r2SCAN meta-GGA predicts that RbNa2H3 (space group Immm) has a hole mass (along b) of 0.93 m_e, a hole mass (along a) of 3.0 m_e and a hole mass (along c) of 8.9 m_e. r2SCAN+rVV10 predicts that Cl₄In₂KTl (space group P2/m, monoclinic) has a hole mass (at 5° from a) of 0.41 m_e, a hole mass (along b) of 0.42 m_e and a hole mass (at 5° from the normal to the ab plane) of 0.43 m_e.